First-principles data

With r²SCAN with HSE06 band edges, we obtain for Na vacancy in NaPrO2 in I41/amd (in the growth that favours it most) (remark: further charges may be stable) a formation energy with Fermi level in mid gap of 0.32 eV.
Calculations on carbon substituting for oxygen in insoluble anhydrite (anhydrous calcium sulfate) (8f site at (0, 0.2, 0.58), most favorable growth conditions for the defect) with r²SCAN with HSE06 band edges yield a formation energy with Fermi level in mid gap of 5.01 eV.
Calculations on hydrogen in an interstitial position in tetragonal distrontium zinc disilicate in P-421m (in the growth environment that most promotes this defect) with r²SCAN with HSE06 band edges yield a formation energy with Fermi level in mid gap of 1.26 eV.
Calculations on lithium in an interstitial position in c-boron monophosphide (in the growth environment that most promotes this defect) with r²SCAN with HSE06 band edges yield a formation energy with Fermi level in mid gap of 2.01 eV.
With r²SCAN with HSE06 band edges, we obtain for Ta vacancy in CaAlTaO5 in C2/c (in the growth that favours it most) a formation energy with Fermi level in mid gap of 6.32 eV.
Calculations on Br on Se's site in antifluorite Na2Se in Fm-3m (in the growth that favours it most) with r²SCAN+rVV10 with HSE06 band edges yield a formation energy with Fermi level in mid gap of -0.72 eV.
With r²SCAN with HSE06 band edges, we obtain for hydrogen in an interstitial position in tetragonal Ba3 O6 Y2 in I4/mmm (in the growth environment that most promotes this defect) a formation energy with Fermi level in mid gap of 0.39 eV.
With r²SCAN with HSE06 band edges, we obtain for interstitial O in Ba2Mg(BO3)2 in R-3m (in the growth that favours it most) (remark: further charges may be stable) a formation energy with Fermi level in mid gap of 0.32 eV.